DFT (r2SCAN) run on Mg2Fe3As (space group R-3m) finished: resistivity times mean free path along worst axis = 26.5 ×10⁻¹⁶ Ω m²